First-principles data

monoclinic Na₃ScNp₂S₆ in C2/m was studied in r²SCAN, where its average Bader volume per Na atom equals 9.4 Å^3, its average Bader volume per Sc atom equals 10.6 Å^3, its average Bader volume per Np atom equals 20.8 Å^3 and its average Bader volume per S atom equals 32.2 Å^3. C8H3NOS2 in P21/c was studied in r2SCAN+rVV10, where its average Bader volume per C atom equals 10.0 Å^3, its average Bader volume per H atom equals 6.1 Å^3, its average Bader volume per O atom equals 16.8 Å^3, its average Bader volume per N atom equals 23.2 Å^3 and its average Bader volume per S atom equals 23.7 Å^3. Mn5Ir in Cmmm was studied in r²SCAN, where its average Bader volume per Mn atom equals 12.7 Å^3 and its average Bader volume per Ir atom equals 21.0 Å^3. tetragonal silver zinc pyrophosphate (Ag₂ZnP₂O₇) in P4₂/mnm was studied in r²SCAN, where its average Bader volume per Ag atom equals 19.5 Å^3, its average Bader volume per Zn atom equals 10.3 Å^3, its average Bader volume per P atom equals 2.9 Å^3 and its average Bader volume per O atom equals 14.5 Å^3. rhombohedral MoPd₃ in R3̄m was studied in r²SCAN, where its average Bader volume per Mo atom equals 14.0 Å^3 and its average Bader volume per Pd atom equals 15.3 Å^3. orthorhombic Y₂CoSe in Cmcm was studied in r²SCAN, where its average Bader volume per Y atom equals 17.4 Å^3, its average Bader volume per Co atom equals 25.5 Å^3 and its average Bader volume per Se atom equals 31.0 Å^3. Within r²SCAN, rhombohedral CaZn₃(CO₃)₄ in R32 is found to have an average Bader volume per Ca atom of 12.0 Å^3, an average Bader volume per Zn atom of 8.8 Å^3, an average Bader volume per C atom of 2.9 Å^3 and an average Bader volume per O atom of 12.9 Å^3. Within r2SCAN+rVV10, monoclinic Rb₃NaU₃Se₈ in C2/m is found to have an average Bader volume per Rb atom of 29.2 Å^3, an average Bader volume per Na atom of 9.4 Å^3, an average Bader volume per U atom of 21.2 Å^3 and an average Bader volume per Se atom of 39.1 Å^3.